| crystal | space group | system | method | remark | result | observed |
|---|---|---|---|---|---|---|
| B2 TiRu | Pm-3m | +1% biaxial strain in the (001) plane | r²SCAN | - | ρph(300 K) in the ab plane 5.686 μΩ cm; phonon resistivity ρph parallel to c at T = 300 K 5.612 μΩ cm; electron-phonon coupling constant λ 0.130; electron mean free path at 300 K 35.93 nm | - |
| B1 ScP | - | at 8 GPa | r²SCAN | - | resistivity ρ at 300 K 11 μΩ cm | - |
| monoclinic Rb2MoO4 | - | - | r2SCAN+rVV10 | - | formation energy from the elements -2.3 eV/atom | formation enthalpy = -1493.7 kJ/mol |
| ordered AlTe0.5Se0.5 | R3m | - | LDA | doubtful: it includes the strain energy of another functional's geometry | formation energy from the elements -0.5 eV/atom | - |
| CsTaCl6 | F-43m | - | HSE06 | - | calculated direct band gap 4.05 eV | - |
| SrPd2As2 | I4/mmm | - | SevenNet-0 (machine-learned potential) | - | volume per atom 20 A^3/atom | - |
| ScYGaN3 | P3m1 | - | LDA | - | formation energy from the elements -1.5 eV/atom | - |
| AgF | F-43m | - | HSE06 | - | calculated direct band gap 1.89 eV | AgF (Fm-3m): smallest direct gap = 4.63 eV (single crystal, direct transition at zone centre) |